Q: What does r2SCAN meta-GGA give for Co$_6$GaAlB$_6$ in Cmcm, No. 63?
A: The conventional cell volume is 505.7 Å³ and the number of formula units Z is 4.

Q: What does GGA-PBE give for Li$_3$NbTe$_3$S in R3m, No. 160?
A: The conventional cell volume (hexagonal axes, Z = 3) is 812.8 Å³.

Q: What does PET-OMat-S (machine-learned potential) give for Be$_{12}$Co in I4/mmm, No. 139?
A: The conventional cell volume (26 atoms) is 209.3 Å³ and the volume per atom is 8.049 Å³.

Task: estimate the r2SCAN meta-GGA result for Ga$_4$O$_5$ in Pnma, No. 62.
Answer: conventional cell volume (Z = 4) 510.8 Å³ and volume per atom 14.19 Å³

Task: estimate the GGA-PBEsol result for Ba$_2$TiSnO$_6$ in P4/mmm, No. 123.
Answer: conventional cell volume (10 atoms) 133.4 Å³

Task: estimate the r²SCAN+rVV10 result for CuGaSiTe$_4$ in I$\bar{4}$, No. 82.
Answer: conventional cell volume 397.0 Å³ and number of formula units Z 2

Q: What does r2SCAN meta-GGA give for MnAgIn$_2$Te$_4$ in I$\bar{4}$2m, No. 121?
A: The conventional cell volume (Z = 2) is 555.2 Å³ and the volume per atom is 34.70 Å³.

Task: estimate the rSCAN result for AlInO$_2$ in I4mm, No. 107.
Answer: conventional cell volume 119.6 Å³ and number of formula units Z 2